{"formula": "PbNi₆Mn₂Te₃O₁₈", "sg": "P6₃/m", "xc": "r2SCAN+U", "magnetic moment [μB per formula unit]": 0.00}
{"formula": "K₂BaSbH", "sg": "P4/mmm", "xc": "hybrid DFT (HSE06)", "magnetic moment [μB per formula unit]": 0.00}
{"formula": "RuPt₂Al₃", "sg": "P3̄m1", "xc": "DFT (r2SCAN)", "magnetic moment [μB per formula unit]": 0.00}
{"formula": "VCo₃Ni₄", "sg": "I4/mmm", "xc": "DFT (PBEsol)", "magnetic moment [μB per formula unit]": 4.78}